Simulation summary

| Compound | Space group | Theory | Superconducting gap [meV] | London penetration depth [nm] | Coherence length [nm] | Sommerfeld coefficient with phonon enhancement [mJ/(K² mol of formula units)] | States of both spins at Fermi level [per eV per atom] | Plasma energy [eV] |
|---|---|---|---|---|---|---|---|---|
| Ca2Ni6P5 | I4/mmm | DFT (r2SCAN) | 0.016 | 56 | 3900 | 22 | 0.54 | 4.1 |